Computed values

* La$_2$Lu$_3$ZrGa$_4$ (C222): r²SCAN electronic DOS in a window of about ±0.4 eV centered on the Fermi energy 0.856 states/eV per atom, shear modulus (VRH average) 36.14 GPa, Hill-averaged Young's modulus 91.46 GPa, highest Γ-point phonon frequency of the simulation cell 213.3 cm-1, formation energy referenced to the I4/mmm phases of LaLu$_2$Ga$_2$ and LaZr$_2$Ga$_2$ 21.39 meV per atom, isotropic Poisson ratio (VRH) 0.265
* U$_2$RhCd$_8$ (P4/mmm): rev-vdW-DF2 electronic DOS in a window of about ±0.4 eV centered on the Fermi energy 1.102 states/eV per atom
* NbPt$_4$Se$_8$Te$_2$ (P3m1): r²SCAN+D3(BJ) electronic DOS in a window of about ±0.4 eV centered on the Fermi energy 0.306 states/eV per atom
* PtPdGe$_4$ (R$\bar{3}$m), Ag replacing Pt (Ag$_\text{Pt}$), 1 in 4: N12 electronic DOS in a window of about ±0.4 eV centered on the Fermi energy 0.424 states/eV per atom
* IrCu$_{11}$ (P$\bar{6}$2m): PBEsol electronic DOS in a window of about ±0.4 eV centered on the Fermi energy 0.433 states/eV per atom
* MgSc$_2$In (Cmcm), Pb replacing In (Pb$_\text{In}$), 1 in 12: HSE06 electronic DOS in a window of about ±0.4 eV centered on the Fermi energy 0.540 states/eV per atom
* Mn$_4$Rh$_4$CoIr$_3$Si$_4$ (P$\bar{4}$3m): LDA electronic DOS in a window of about ±0.4 eV centered on the Fermi energy 0.693 states/eV per atom, spin polarisation near the Fermi level -21.73 %, largest local spin magnetic moment μ$_{spin}$ 3.392 μ_B
* SrAg4Zn (P3m1), Ca substituting for Sr, 1 in 9: r²SCAN electronic DOS in a window of about ±0.4 eV centered on the Fermi energy 0.381 states/eV per atom